{"formula": "La4SiTe2Se", "sg": "#10", "xc": "r²SCAN+rVV10", "hyperbolic bandwidth [eV]": 0.00, "mean ε2 over 800–2500 nm (interband only, no Drude term)": 6.7}
{"formula": "Ba3Zn2Ga2", "sg": "C2/m", "xc": "r²SCAN", "hyperbolic bandwidth [eV]": 0.00, "mean ε2 over 800–2500 nm (interband only, no Drude term)": 29}
{"formula": "intermetallic Sr2MgAg4In3", "sg": "#115", "xc": "r²SCAN", "hyperbolic bandwidth [eV]": 0.00, "mean ε2 over 800–2500 nm (interband only, no Drude term)": 31}
{"formula": "Y2Ni4GaSi3 (yttrium nickel gallium silicide)", "sg": "#115", "xc": "r²SCAN", "hyperbolic bandwidth [eV]": 0.00, "mean ε2 over 800–2500 nm (interband only, no Drude term)": 30}
{"formula": "thulium tritelluride", "sg": "#63", "xc": "r²SCAN+rVV10", "hyperbolic bandwidth [eV]": 2.00, "mean ε2 over 800–2500 nm (interband only, no Drude term)": 17}
{"formula": "intermetallic Mg3Cu2Zn9", "sg": "#71", "xc": "r²SCAN", "hyperbolic bandwidth [eV]": 0.00, "mean ε2 over 800–2500 nm (interband only, no Drude term)": 69}
{"formula": "Ti2Ta2Rh", "sg": "I4/mmm", "xc": "r²SCAN", "hyperbolic bandwidth [eV]": 0.00, "mean ε2 over 800–2500 nm (interband only, no Drude term)": 54}
{"formula": "Rh6Al5Si (rhodium aluminum silicide)", "sg": "#71", "xc": "r²SCAN", "hyperbolic bandwidth [eV]": 0.00, "mean ε2 over 800–2500 nm (interband only, no Drude term)": 19}
{"formula": "La3Al2Si4", "sg": "C2/m", "xc": "r²SCAN", "hyperbolic bandwidth [eV]": 0.00, "mean ε2 over 800–2500 nm (interband only, no Drude term)": 39}
{"formula": "intermetallic Sc6RhPd5", "sg": "#65", "xc": "r²SCAN", "hyperbolic bandwidth [eV]": 0.00, "mean ε2 over 800–2500 nm (interband only, no Drude term)": 13}
{"formula": "intermetallic TaNb2W2Mo4", "sg": "#12", "xc": "r²SCAN", "hyperbolic bandwidth [eV]": 0.00, "mean ε2 over 800–2500 nm (interband only, no Drude term)": 38}
{"formula": "In3Te2Se2", "sg": "C2/m", "xc": "r²SCAN+rVV10", "hyperbolic bandwidth [eV]": 0.03, "mean ε2 over 800–2500 nm (interband only, no Drude term)": 7.2}